Computed values

compound, space group, functional, remark, result
Ag, Fm-3m, DFT-LDA, -, volume of the unit cell 64.05 Å³; number of atoms in the cell 4; volume per atom 16.01 Å³
Cs2IrBrCl5, I4mm, r²SCAN+rVV10, -, volume of the unit cell 529.4 Å³; number of formula units Z 2
LaY2NO2, P-3m1, r2SCAN meta-GGA, -, volume of the unit cell 91.02 Å³; number of atoms in the cell 6
Rh2ZnCoBi8, I4/mmm, HSE03, -, volume of the unit cell 601.0 Å³; number of atoms in the cell 24
Ag2SiTe3, Cmc21, r²SCAN+rVV10, -, volume of the unit cell (24 atoms) 717.6 Å³; volume per atom 29.90 Å³
half-Heusler NbIrGe, -, PET-OMat-S (machine-learned potential), -, volume of the unit cell (Z = 4) 219.6 Å³
TiTaNb2N4, P4mm, r²SCAN+SOC, -, volume of the unit cell (8 atoms) 83.44 Å³; volume per atom 10.43 Å³
Ag3InGa2Te6, C2, r²SCAN+D3(BJ)-ATM, -, volume of the unit cell (Z = 2) 751.8 Å³
CoVAl, I4mm, MACE-MPA-0 (machine-learned potential), -, volume of the unit cell (6 atoms) 74.63 Å³
Sb2SeTe2, C2/m, PET-OMAD-S+D3(BJ) (machine-learned potential), -, volume of the unit cell 280.1 Å³; number of formula units Z 2
tetragonal CHN, I4mm, r²SCAN+D3(BJ), doubtful: two programs disagree under rVV10, volume of the unit cell 77.05 Å³; number of atoms in the cell 6; volume per atom 12.84 Å³
SrZrO3, P4mm, DFT (PBEsol), -, volume of the unit cell 71.70 Å³; number of atoms in the cell 5; volume per atom 14.34 Å³
ordered AlP0.25As0.75, Pm, GFN1-xTB (tight binding), -, volume of the unit cell (8 atoms) 172.2 Å³
BeZn3Se2Te2, Pmm2, SevenNet-l3i5 (machine-learned potential), -, volume of the unit cell 199.1 Å³; number of formula units Z 1
Ag2CuAu2, I4mm, AM05, -, volume of the unit cell (10 atoms) 156.9 Å³
Sc2InN3, P-3m1, CHGNet 0.3.0 (machine-learned potential), -, volume of the unit cell 72.03 Å³; number of formula units Z 1